DFT (r2SCAN) run on sodium cadmium phosphate in Pnma, orthorhombic, at T = 600 K finished: cubic forces at classical thermal displacements percent of harmonic = 20, four phonon percent of heat carrying phonons scattering = 16, tunnelling percent of conductivity = 30
DFT (r2SCAN) run on Mg2OS in Pmmn, orthorhombic, at T = 300 K finished: cubic forces at classical thermal displacements percent of harmonic = 14, four phonon percent of heat carrying phonons scattering = 13, tunnelling percent of conductivity = 5
DFT (r2SCAN) run on Cs2Li3GaO4 (cesium lithium gallium oxide) in Ibam, orthorhombic, at T = 300 K finished: cubic forces at classical thermal displacements percent of harmonic = 23, four phonon percent of heat carrying phonons scattering = 14, tunnelling percent of conductivity = 14
r²SCAN+rVV10 run on BaEr2Se4 (barium erbium selenide) in Pnma, orthorhombic, at T = 300 K finished: cubic forces at classical thermal displacements percent of harmonic = 18, four phonon percent of heat carrying phonons scattering = 5, tunnelling percent of conductivity = 7
DFT (r2SCAN) run on CaNbSi2O7 in C2, at 600 K finished: cubic forces at classical thermal displacements percent of harmonic = 20, four phonon percent of heat carrying phonons scattering = 22, tunnelling percent of conductivity = 30
r²SCAN+U run on murdochite-type Mg6MnO8, at T = 600 K finished: cubic forces at classical thermal displacements percent of harmonic = 19, four phonon percent of heat carrying phonons scattering = 8, tunnelling percent of conductivity = 12
DFT (r2SCAN) run on NiAs-type magnesium selenide, at T = 600 K finished: cubic forces at classical thermal displacements percent of harmonic = 25, four phonon percent of heat carrying phonons scattering = 16, tunnelling percent of conductivity = 9
r²SCAN+rVV10 run on Ba4In2Se5Te2 in P4/mbm, tetragonal, at T = 600 K finished: cubic forces at classical thermal displacements percent of harmonic = 29, four phonon percent of heat carrying phonons scattering = 15, tunnelling percent of conductivity = 27